| Crystal | Space group | Case | Method | Result |
|---|---|---|---|---|
| La4GeBi2Se | P2/m | - | r2SCAN+rVV10 | plasma frequency 1.43 eV; rms Fermi velocity 4.76 ×10⁵ m/s; resistivity times mean free path 120 ×10⁻¹⁶ Ω m²; lowest plasma frequency 1.36 eV; highest plasma frequency 1.52 eV; resistivity times mean free path along best axis 109 ×10⁻¹⁶ Ω m² |
| diamond-cubic Ge | Fd-3m, #227 | substitutional C next to F at an interstitial site (C<sub>Ge</sub>–F<sub>i</sub>) | hybrid DFT (HSE06) | transition level above valence band (+1/-1) 0.25 eV; transition level below conduction band (+1/-1) 0.49 eV |
| Cs<sub>3</sub>La<sub>3</sub>ZrSe<sub>8</sub> | R-3m, #166 | - | r2SCAN+rVV10 | distance to the next valence band 0.00 eV |
| ScHf3Zr2 | P-62m | (20-21) surface | DFT (r2SCAN) | work function 3.40 eV |
| MgSn<sub>5</sub>Br<sub>12</sub> | C2/m, #12 | - | r2SCAN+rVV10 | energy above hull 50 meV/atom; cohesive energy 2.98 eV/atom; density 4.47 g/cm³; formation energy with spin-orbit coupling -0.918 eV/atom |
| VCrSnC | P-3m1, #164 | - | DFT (r2SCAN) | net moment 0.67 μB/atom |
| Ti5C4O | R-3m | - | DFT (r2SCAN) | bulk modulus 248 GPa |
| SrAg<sub>2</sub>MnV<sub>2</sub>O<sub>8</sub> | C2/c, #15 | - | r2SCAN+U | elastic constant (C11) 53.8 GPa; elastic constant (C12) 45.8 GPa; elastic constant (C13) 68.1 GPa; elastic constant (C22) 134 GPa; elastic constant (C23) 79.7 GPa; elastic constant (C33) 135 GPa |
| Mg<sub>4</sub>Te<sub>3</sub>Se | P-4m2, #115 | - | r2SCAN+rVV10 | bulk modulus 41 GPa |
| BaCaPd | Pmma | - | r2SCAN+rVV10 | interband ε2 (3 eV) 6.9; interband ε2 (5 eV) 3.0 |
| Sr<sub>2</sub>NiIrO<sub>6</sub> | I4/m, #87 | - | PBEsol+DMFT at 600 K | magnetic ions' share of the states at the poorer edge of the gap by DMFT, taken as 0 if there is no gap or a wide band sets it 0.00 % |
| NaTlUCl<sub>6</sub> | P-31c, #163 | - | r2SCAN+U | hole mass (in the ab plane) 10 m_e; hole mass (along c) 37 m_e |